Computed values

Calculations on holes in Ag2InBS4 (#82) with HSE06 + SOC yield a Seebeck coefficient at 600 K (doping 1e+18 per cm³) of 706 μV/K, a Seebeck coefficient at 600 K (doping 1e+19 per cm³) of 508 μV/K, a Seebeck coefficient at 600 K (doping 1e+20 per cm³) of 314 μV/K and a Seebeck coefficient at 600 K (doping 1e+21 per cm³) of 148 μV/K.
Calculations on electrons in the conduction band of CuNbS3 (#62) with HSE06 + SOC yield a Seebeck coefficient at 600 K (doping 1e+18 per cm³) of -716 μV/K, a Seebeck coefficient at 600 K (doping 1e+19 per cm³) of -519 μV/K, a Seebeck coefficient at 600 K (doping 1e+20 per cm³) of -321 μV/K and a Seebeck coefficient at 600 K (doping 1e+21 per cm³) of -131 μV/K.
With HSE06 + SOC, we obtain for electrons in the conduction band of SrSn(PO4)2 (#15) a Seebeck coefficient at 600 K (doping 1e+18 per cm³) of -529 μV/K, a Seebeck coefficient at 600 K (doping 1e+19 per cm³) of -332 μV/K, a Seebeck coefficient at 600 K (doping 1e+20 per cm³) of -152 μV/K and a Seebeck coefficient at 600 K (doping 1e+21 per cm³) of -44 μV/K.
Calculations on electrons in the conduction band of Ba2SiTe4 (#11) with r²SCAN + SOC yield a Seebeck coefficient at 600 K (doping 1e+18 per cm³) of -602 μV/K, a Seebeck coefficient at 600 K (doping 1e+19 per cm³) of -404 μV/K, a Seebeck coefficient at 600 K (doping 1e+20 per cm³) of -209 μV/K and a Seebeck coefficient at 600 K (doping 1e+21 per cm³) of -56 μV/K.